Calculated properties

We ran PBE on LaB$_{5}$C [P4mm] and found that its volume of the conventional unit cell is 68.55 Å³ and its number of formula units Z is 1.